{"compound": "trigonal thallous telluride", "space_group": "#164", "experimental value": "Tl2Te (C2/c): cohesive energy = 2.22 eV per atom (heats of formation)", "method": "r2SCAN+rVV10", "D_calc [g/cm^3]": 8.60, "formation energy with respect to competing phases [meV/atom]": 27, "atomization energy per atom [eV atom⁻¹]": 2.72}
{"compound": "rhombohedral CdIn4As4Se", "space_group": "#160", "method": "the study of doping limits (r2SCAN, against HSE06's band edges)", "depth of the n-type pinning level below the bottom of the conduction band [eV]": -0.704, "p-type doping limit above the VBM [eV]": 0.15}
{"compound": "trigonal PtNiCuAl3", "space_group": "#156", "method": "DFT-PBEsol", "formation energy per atom [eV atom⁻¹]": -0.65}
{"compound": "monoclinic Y2Cr4Zn3C3", "space_group": "#15", "method": "DFT-r2SCAN", "EFG Vzz (Y) [×10²¹ V/m²]": 4.44, "η of the EFG at Y": 0.62}